Ca6PdAg3 (P21/m) was studied in r2SCAN meta-GGA, where its energy above hull equals 71 meV/atom, its cohesive energy equals 2.81 eV/atom, its states at Fermi level equals 0.59 per eV per atom, its unenhanced Sommerfeld coefficient equals 13.8 mJ/(mol K²) and its density equals 3.77 g/cm³.